| Crystal | Space group | Functional | Remark | Total magnetic moment [μB/formula unit] |
|---|---|---|---|---|
| CeFe2Al3 intermetallic | P6/mmm | DFT-LDA | not the ground state | 1.31 |